Simulation summary

According to r2SCAN, Bi2Pd5Ba (space group Immm, No. 71) has a permittivity at 633 nm (ε1) of -3.5 and a permittivity at 633 nm (ε2) of 15. At the r2SCAN + SOC level, KHClF (space group Ima2, No. 46) shows a valence spin splitting of 1 meV and a conduction spin splitting of 0.00 meV. According to r2SCAN, Ni3Co2 (space group I4/mmm, No. 139) has a permittivity at 633 nm (ε1) of -9.4 and a permittivity at 633 nm (ε2) of 24. According to r2SCAN, dolomite CaMg(CO3)2 (space group R-3) has a net magnetic moment of 0.0 μB/atom.